Calculated properties

Q: What does r2SCAN meta-GGA give for Ge3N4 (I-43d) (remark: signs depend on the cell's orientation)?
A: The d14 coefficient for second-harmonic generation is 7.08 pm/V.

Task: estimate the r2SCAN meta-GGA result for Zn3Sb4O6F6 (I-43m) (remark: signs depend on the cell's orientation).
Answer: d14 coefficient for second-harmonic generation -1.25 pm/V

Q: What does r2SCAN meta-GGA give for Cd₂Ge₂AsP₃ (C2, No. 5) (remark: signs depend on the cell's orientation)?
A: The d23 coefficient for second-harmonic generation is 129 pm/V, the d16 coefficient for second-harmonic generation is -126 pm/V, the d14 coefficient for second-harmonic generation is 96.8 pm/V and the d22 coefficient for second-harmonic generation is 1.28 pm/V.

Task: estimate the r2SCAN meta-GGA result for ZrOS (P213) (remark: signs depend on the cell's orientation).
Answer: d14 coefficient for second-harmonic generation 23.3 pm/V

Task: estimate the r2SCAN meta-GGA result for La3PdGa5O14 (P321) (remark: signs depend on the cell's orientation).
Answer: d11 coefficient for second-harmonic generation -3.66 pm/V

Q: What does r2SCAN meta-GGA give for AgZn₂InS₄ (I4̄2m, No. 121) (remark: signs depend on the cell's orientation)?
A: The d14 coefficient for second-harmonic generation is -13.0 pm/V.

Q: What does r2SCAN meta-GGA give for Sr₅W₃O₁₄ (Cc, No. 9) (remark: signs depend on the cell's orientation)?
A: The d11 coefficient for second-harmonic generation is 1.30 pm/V, the d12 coefficient for second-harmonic generation is 0.63 pm/V, the d13 coefficient for second-harmonic generation is 0.22 pm/V, the d32 coefficient for second-harmonic generation is 0.03 pm/V, the d31 coefficient for second-harmonic generation is 0.03 pm/V and the d33 coefficient for second-harmonic generation is 0.01 pm/V.

Q: What does r2SCAN meta-GGA give for Cd₄BeSe₅ (I4̄, No. 82) (remark: signs depend on the cell's orientation)?
A: The d14 coefficient for second-harmonic generation is 18.2 pm/V and the d31 coefficient for second-harmonic generation is 14.8 pm/V.

Q: What does r2SCAN meta-GGA give for YInS₃ (Ama2, No. 40) (remark: signs depend on the cell's orientation)?
A: The d33 coefficient for second-harmonic generation is -12.8 pm/V, the d31 coefficient for second-harmonic generation is 12.1 pm/V and the d32 coefficient for second-harmonic generation is 2.70 pm/V.

Q: What does r2SCAN meta-GGA give for ScTaO4 (Pnc2) (remark: signs depend on the cell's orientation)?
A: The d32 coefficient for second-harmonic generation is -2.77 pm/V, the d31 coefficient for second-harmonic generation is -2.02 pm/V and the d33 coefficient for second-harmonic generation is -1.74 pm/V.

Q: What does r2SCAN meta-GGA give for CaZnSnF₆ (P312, No. 149) (remark: signs depend on the cell's orientation)?
A: The d22 coefficient for second-harmonic generation is -0.31 pm/V.

Q: What does r2SCAN meta-GGA give for BaCu₂GeS₄ (P3₁21, No. 152) (remark: signs depend on the cell's orientation)?
A: The d11 coefficient for second-harmonic generation is -2.17 pm/V.

Q: What does r2SCAN meta-GGA give for KZn(CO₃)F (P6̄c2, No. 188) (remark: signs depend on the cell's orientation)?
A: The d22 coefficient for second-harmonic generation is 0.99 pm/V.

Task: estimate the r2SCAN meta-GGA result for Ti2FePtSb2 (I-42d) (remark: signs depend on the cell's orientation).
Answer: d14 coefficient for second-harmonic generation -15.2 pm/V

Q: What does r2SCAN meta-GGA give for ZnAlAsS (R3m, No. 160) (remark: signs depend on the cell's orientation)?
A: The d33 coefficient for second-harmonic generation is -18.5 pm/V, the d22 coefficient for second-harmonic generation is 14.4 pm/V and the d31 coefficient for second-harmonic generation is 12.9 pm/V.

Q: What does r2SCAN meta-GGA give for MgAl₂Se₄ (I4̄2m, No. 121) (remark: signs depend on the cell's orientation)?
A: The d14 coefficient for second-harmonic generation is -5.78 pm/V.